r2SCAN gives rhombohedral Y8CAs3S3 (R-3m, no. 166) an unscreened intraband plasma energy of 3.16 eV, a lowest principal unscreened plasma frequency of 2.96 eV, a ħω of the lowest plasmon of 16.53 eV, a solar absorptance α_s (opaque) of 62 %, a visible transmittance T_vis at a film thickness of 10 nm of 61 % and a hyperbolic bandwidth of 0.00 eV.
r2SCAN gives tetragonal La4CuZn3 (P4/mmm, no. 123) an unscreened intraband plasma energy of 4.09 eV, a lowest principal unscreened plasma frequency of 3.36 eV, a ħω of the lowest plasmon of 11.70 eV, a localised surface plasmon Q factor (−ε_1/ε_2) for 633 nm light of 0.17, a solar absorptance α_s (opaque) of 38 % and a visible transmittance T_vis at a film thickness of 10 nm of 22 %.
r2SCAN predicts that monoclinic Sc6P3SeS2 (C2/m, no. 12) has an unscreened intraband plasma energy of 4.45 eV, a lowest principal unscreened plasma frequency of 3.85 eV, a ħω of the lowest plasmon of 1.56 eV, a width of the transparent window on the high-energy side of the plasmon of 0.00 eV, a solar absorptance α_s (opaque) of 56 % and a visible transmittance T_vis at a film thickness of 10 nm of 58 %.
r2SCAN gives tetragonal SrIrAlSi2 (I-4m2, no. 119) an unscreened intraband plasma energy of 3.89 eV, a lowest principal unscreened plasma frequency of 2.72 eV, a ħω of the lowest plasmon of 16.15 eV, a solar absorptance α_s (opaque) of 49 %, a visible transmittance T_vis at a film thickness of 10 nm of 27 % and a hyperbolic bandwidth of 0.00 eV.